According to r²SCAN, orthorhombic zinc tantalum niobium oxide ZnTaNbO6 (#18) has a conduction-band density-of-states effective mass of 18 m0, a 300 K effective density of conduction-band states NC of 1.9e+21 cm⁻³, a splitting between the lowest and second-lowest conduction bands of 0.00 eV, a mh* of 3.0 m0, a density of states effective mass of holes of 8.0 m0 and a 300 K effective density of valence-band states NV of 5.7e+20 cm⁻³.
At the r²SCAN level, orthorhombic gold oxide Au2O3 (#43) shows a conduction-band density-of-states effective mass of 2.5 m0, a 300 K effective density of conduction-band states NC of 1e+20 cm⁻³, a splitting between the lowest and second-lowest conduction bands of 0.44 eV, a mh* of 2.5 m0, a density of states effective mass of holes of 3.9 m0 and a 300 K effective density of valence-band states NV of 1.9e+20 cm⁻³.
At the r²SCAN level, trigonal rubidium silver chromium oxide RbAgCrO4 (#159) shows a conduction-band density-of-states effective mass of 26 m0, a 300 K effective density of conduction-band states NC of 3.3e+21 cm⁻³, a splitting between the lowest and second-lowest conduction bands of 0.00 eV, a mh* of 5.0 m0, a density of states effective mass of holes of 23 m0 and a 300 K effective density of valence-band states NV of 2.7e+21 cm⁻³.
According to r²SCAN, monoclinic sodium calcium iridium oxide Na2Ca2IrO6 (#12) has a conduction-band density-of-states effective mass of 14 m0, a 300 K effective density of conduction-band states NC of 1.3e+21 cm⁻³, an energy separation to the next conduction band of the same spin of 0.00 eV, a mh* of 17 m0, a density of states effective mass of holes of 15 m0 and a 300 K effective density of valence-band states NV of 1.5e+21 cm⁻³.
According to r²SCAN, tetragonal LaGdCu2O2S2 (#99) has a conduction-band density-of-states effective mass of 0.55 m0, a 300 K effective density of conduction-band states NC of 1e+19 cm⁻³, an energy separation to the next conduction band of the same spin of 0.01 eV, a mh* of 1.2 m0, a density of states effective mass of holes of 2.5 m0 and a 300 K effective density of valence-band states NV of 1e+20 cm⁻³.
According to r2SCAN+U, monoclinic potassium manganese protactinium oxide KMnPaO5 (#15) has a conduction-band density-of-states effective mass of 5.3 m0, a 300 K effective density of conduction-band states NC of 3.1e+20 cm⁻³, an energy separation to the next conduction band of the same spin of 0.05 eV, an absolute energy difference between the majority- and minority-spin conduction band edges of 1.54 eV, a mh* of 2.4 m0 and a density of states effective mass of holes of 1.4 m0.
At the r²SCAN level, monoclinic AgVOF4 (#14) shows a conduction-band density-of-states effective mass of 35 m0, a 300 K effective density of conduction-band states NC of 5.2e+21 cm⁻³, a splitting between the lowest and second-lowest conduction bands of 0.00 eV, a mh* of 6.7 m0, a density of states effective mass of holes of 9.0 m0 and a 300 K effective density of valence-band states NV of 6.8e+20 cm⁻³.
According to r²SCAN, Tc2O3F2 (P-1) has a conduction-band density-of-states effective mass of 1.6 m0, a 300 K effective density of conduction-band states NC of 4.9e+19 cm⁻³, an energy separation to the next conduction band of the same spin of 0.09 eV, a mh* of 3.6 m0, a density of states effective mass of holes of 6.2 m0 and a 300 K effective density of valence-band states NV of 3.8e+20 cm⁻³.